Calculations on orthorhombic Ag3 F6 Rb1 in Cmmm, No. 65 with SOGGA yield a D(E) averaged from about 0.2 eV below to about 0.2 eV above E_F of 0.413 states/eV per atom.

With HISS+SOC, we obtain for orthorhombic ordered Ta0.75Nb0.25W in Cmmm, No. 65 a D(E) averaged from about 0.2 eV below to about 0.2 eV above E_F of 0.659 states/eV per atom.

With hybrid DFT (HSE06), we obtain for tetragonal Cu1 Y3 Zn2 in P4/mmm, No. 123 a D(E) averaged from about 0.2 eV below to about 0.2 eV above E_F of 0.626 states/eV per atom.

With BEEF-vdW, we obtain for V5AlC2 in Immm a D(E) averaged from about 0.2 eV below to about 0.2 eV above E_F of 0.552 states/eV per atom.

Calculations on Ru2CoPt4Cu in P4/mmm with DFT (PBEsol) yield a D(E) averaged from about 0.2 eV below to about 0.2 eV above E_F of 1.155 states/eV per atom, a spin polarization near the Fermi level of -5.84 % and a largest local spin magnetic moment μ_spin of 1.862 μB.

Calculations on tetragonal Fe1 W4 in I4/m, No. 87 (using the Cr4Fe cell parameters) with DFT (r2SCAN) yield a D(E) averaged from about 0.2 eV below to about 0.2 eV above E_F of 0.589 states/eV per atom, a spin polarization near the Fermi level of 16.50 % and a largest local spin magnetic moment μ_spin of 1.623 μB.

With hybrid DFT (HSE06), we obtain for tetragonal O1 Pb5 Sb2 Te1 in P4/mmm, No. 123 a D(E) averaged from about 0.2 eV below to about 0.2 eV above E_F of 0.104 states/eV per atom.

With optPBE-vdW, we obtain for AgCu4CoSn2 in Pmm2 (+2% biaxial strain in the (010) plane) (remark: doubtful) a D(E) averaged from about 0.2 eV below to about 0.2 eV above E_F of 0.588 states/eV per atom, a spin polarization near the Fermi level of -36.54 %, a largest local spin magnetic moment μ_spin of 0.869 μB and an E(ε) − E(0) of 5.479 meV/atom.

Calculations on orthorhombic Ru1 Ti3 in Immm, No. 71 with hybrid DFT (HSE06) yield a D(E) averaged from about 0.2 eV below to about 0.2 eV above E_F of 0.741 states/eV per atom, a ⟨v_F⟩ of 3.173 10⁵ m/s, a Hill shear modulus of 92.10 GPa, a Young's modulus (Voigt–Reuss–Hill average) of 232.9 GPa, a polycrystalline Poisson's ratio ν (Hill average) of 0.264 and a v_L (polycrystal) of 6.644 km/s.

With DFT (PBEsol), we obtain for trigonal Ag4 Cu5 Ru1 in P3m1, No. 156 (remark: doubtful) a D(E) averaged from about 0.2 eV below to about 0.2 eV above E_F of 0.487 states/eV per atom and a largest local spin magnetic moment μ_spin of 0.224 μB.

With DFT-LDA, we obtain for tetragonal Al2 Co3 V1 in P4/mmm, No. 123 (uniaxial [001] strain of +2.4%) a D(E) averaged from about 0.2 eV below to about 0.2 eV above E_F of 1.159 states/eV per atom, a largest local spin magnetic moment μ_spin of 0.000 μB and a spin polarization near the Fermi level of 22.26 %.

With HISS, we obtain for tetragonal Fe4 Ir1 Pd3 in P4/mmm, No. 123 a D(E) averaged from about 0.2 eV below to about 0.2 eV above E_F of 0.267 states/eV per atom, a spin polarization near the Fermi level of -27.65 % and a largest local spin magnetic moment μ_spin of 3.630 μB.